Calculated properties

SrSnBr4 (P4/nmm) | rVV10 | cell volume (12 atoms): 381.6 Å³ | volume per atom: 31.80 Å³
BaAuGa3 (I4mm) | r²SCAN | volume of the unit cell (10 atoms): 226.1 Å³ | volume per atom: 22.61 Å³
BeAsH (R3m) | GGA-PBE | cell volume (hexagonal axes, Z = 3): 162.8 Å³
CaZn3Ge (P4mm) | GGA-PBEsol | unit cell volume: 90.80 Å³ | number of atoms in the cell: 5
Ga2SiTe (I-42d) | r²SCAN | unit-cell volume: 412.8 Å³ | number of atoms in the cell: 16 | volume per atom: 25.80 Å³
BaPdS (I4/mmm) | r²SCAN | unit-cell volume: 692.9 Å³ | number of formula units Z: 8
Bi6TeO12 (R-3) | r2SCAN+rVV10 | cell volume V (hexagonal axes): 874.4 Å³ | number of atoms in the cell: 57 | volume per atom: 15.34 Å³
Ta2IrS6 (C2/m) | r2SCAN+rVV10 | volume of the unit cell (Z = 2): 353.2 Å³ | volume per atom: 19.62 Å³
Mg5In3 (Fmmm) | r²SCAN | volume of the conventional unit cell: 721.0 Å³ | number of formula units Z: 4
Ta5Ru (Cmmm) | rVV10 | volume of the unit cell: 211.9 Å³ | number of formula units Z: 2 | volume per atom: 17.66 Å³
CaZnO2 (Cmcm) | LDA | cell volume (Z = 4): 188.4 Å³
HfTi2SiO8 (Imm2) | GGA-PBEsol | volume of the conventional unit cell (24 atoms): 245.0 Å³
α-molybdenum(III) chloride | r2SCAN+D4 | conventional cell volume (Z = 4): 370.4 Å³
Sr2Ir2Ga (C2/c) | r²SCAN | unit-cell volume (Z = 4): 460.4 Å³
CaPtGa2O5 (Pccn) | r²SCAN | conventional cell volume: 433.8 Å³ | number of atoms in the cell: 36
CdPd5Zn2 (I4/mmm) | MACE-MPA-0 (machine-learned potential) | conventional cell volume: 250.5 Å³ | number of atoms in the cell: 16 | volume per atom: 15.66 Å³